| formula | space group | method | result |
|---|---|---|---|
| Ti6RuSb2 | P-62m | r²SCAN | magnitude of the Sb quadrupole coupling constant 77.9 MHz; frequency of the uppermost Sb NQR line 23.4 MHz |
| La2Ir4Ge3As | P-4m2 | r²SCAN | magnitude of the As quadrupole coupling constant 45.7 MHz; frequency of the uppermost As NQR line 22.9 MHz |
| BaNi2Si2 | I4/mmm | r²SCAN | magnitude of the Ni quadrupole coupling constant 3.61 MHz; frequency of the uppermost Ni NQR line 1.80 MHz; EFG tensor eigenvalue Vzz for Si 3.02 ×10²¹ V/m²; EFG asymmetry (Si) 0.00 |
| CaScBO4 | P21/m | r²SCAN | magnitude of the Sc quadrupole coupling constant 21.6 MHz; frequency of the uppermost Sc NQR line 4.27 MHz; EFG tensor eigenvalue Vzz for B 0.085 ×10²¹ V/m²; EFG asymmetry (B) 0.92; magnitude of the B quadrupole coupling constant 0.083 MHz; frequency of the uppermost B NQR line 0.047 MHz |
| Zr4TiSiSb2 | I4/mcm | r²SCAN | magnitude of the Ti quadrupole coupling constant 20.9 MHz; frequency of the uppermost Ti NQR line 4.49 MHz; EFG tensor eigenvalue Vzz for Si 4.14 ×10²¹ V/m²; EFG asymmetry (Si) 0.00; EFG tensor eigenvalue Vzz for Sb 9.52 ×10²¹ V/m²; EFG asymmetry (Sb) 0.94 |
| RbBaYCl6 | P-31c | r2SCAN+rVV10 | magnitude of the Cl quadrupole coupling constant 6.28 MHz; frequency of the uppermost Cl NQR line 3.46 MHz |
| Ba2SrB6O12 | R-3c | r²SCAN | magnitude of the Sr quadrupole coupling constant 68.2 MHz; frequency of the uppermost Sr NQR line 11.4 MHz; EFG tensor eigenvalue Vzz for B 2.56 ×10²¹ V/m²; EFG asymmetry (B) 0.64; magnitude of the B quadrupole coupling constant 2.51 MHz; frequency of the uppermost B NQR line 1.34 MHz |
| Tl5NbS4Cl2 | Amm2 | r2SCAN+rVV10 | magnitude of the Cl quadrupole coupling constant 5.55 MHz; frequency of the uppermost Cl NQR line 2.84 MHz |
| TiTaAlC | P63mc | r²SCAN | magnitude of the Ta quadrupole coupling constant 793 MHz; frequency of the uppermost Ta NQR line 170 MHz; EFG tensor eigenvalue Vzz for Al -4.14 ×10²¹ V/m²; EFG asymmetry (Al) 0.00; magnitude of the Al quadrupole coupling constant 14.7 MHz; frequency of the uppermost Al NQR line 4.40 MHz |
| SrMnCoP2 | I-4m2 | r²SCAN | magnitude of the Mn quadrupole coupling constant 21.3 MHz; frequency of the uppermost Mn NQR line 6.39 MHz; EFG tensor eigenvalue Vzz for Co -1.56 ×10²¹ V/m²; EFG asymmetry (Co) 0.00; magnitude of the Co quadrupole coupling constant 15.9 MHz; frequency of the uppermost Co NQR line 3.40 MHz |
| Ir2VAl | P4/mmm | r²SCAN | magnitude of the Al quadrupole coupling constant 1.73 MHz; frequency of the uppermost Al NQR line 0.519 MHz |
| LiCo(CO3)(PO4) | P21 | r2SCAN+U | magnitude of the Co quadrupole coupling constant 154 MHz; frequency of the uppermost Co NQR line 32.8 MHz; EFG tensor eigenvalue Vzz for C 2.57 ×10²¹ V/m²; EFG asymmetry (C) 0.72; EFG tensor eigenvalue Vzz for P 0.62 ×10²¹ V/m²; EFG asymmetry (P) 0.93 |
| Au8Zn2Sb | C2/m | r²SCAN | magnitude of the Sb quadrupole coupling constant 77.1 MHz; frequency of the uppermost Sb NQR line 22.3 MHz |
| CaAg3Zn2 | P63/mmc | r²SCAN | magnitude of the Zn quadrupole coupling constant 12.5 MHz; frequency of the uppermost Zn NQR line 3.74 MHz |
| Zr2Ir5AlB2 | P4/mbm | r²SCAN | magnitude of the Al quadrupole coupling constant 2.21 MHz; frequency of the uppermost Al NQR line 0.662 MHz; EFG asymmetry (B) 0.10 |
| MgZrIr2 | P4/mmm | r²SCAN | magnitude of the Zr quadrupole coupling constant 9.51 MHz; frequency of the uppermost Zr NQR line 2.85 MHz |
| Pt5Zn2Al | Pbam | r²SCAN | magnitude of the Al quadrupole coupling constant 7.04 MHz; frequency of the uppermost Al NQR line 2.04 MHz |
| LaNiAl4Ge2 | R-3m | r²SCAN | magnitude of the Ni quadrupole coupling constant 5.61 MHz; frequency of the uppermost Ni NQR line 2.80 MHz; EFG tensor eigenvalue Vzz for Ge -1.01 ×10²¹ V/m²; EFG asymmetry (Ge) 0.00; magnitude of the Ge quadrupole coupling constant 4.80 MHz; frequency of the uppermost Ge NQR line 0.800 MHz |
| Hf2ZnAl | Amm2 | r²SCAN | magnitude of the Al quadrupole coupling constant 7.98 MHz; frequency of the uppermost Al NQR line 2.39 MHz |
| C8H12BGaIN4S2 | C2/m | r2SCAN+rVV10 | magnitude of the B quadrupole coupling constant 1.87 MHz; frequency of the uppermost B NQR line 1.01 MHz; EFG tensor eigenvalue Vzz for S 21.2 ×10²¹ V/m²; EFG asymmetry (S) 0.92; magnitude of the S quadrupole coupling constant 35.6 MHz; frequency of the uppermost S NQR line 20.1 MHz |
| Cs3Ce3ThTe8 | R-3m | r2SCAN+rVV10 | magnitude of the Th quadrupole coupling constant 373 MHz; frequency of the uppermost Th NQR line 112 MHz |
| Ca2GaVO6 | P21/c | r²SCAN | magnitude of the Ga quadrupole coupling constant 2.08 MHz; frequency of the uppermost Ga NQR line 1.07 MHz; EFG tensor eigenvalue Vzz for V -0.48 ×10²¹ V/m²; EFG asymmetry (V) 0.59; magnitude of the V quadrupole coupling constant 0.603 MHz; frequency of the uppermost V NQR line 0.125 MHz |
| Ba2Ag3InSn4 | P-4m2 | r²SCAN | magnitude of the In quadrupole coupling constant 119 MHz; frequency of the uppermost In NQR line 19.8 MHz |
| EuCo2Al9 | P6/mmm | r²SCAN | magnitude of the Co quadrupole coupling constant 27.4 MHz; frequency of the uppermost Co NQR line 5.86 MHz |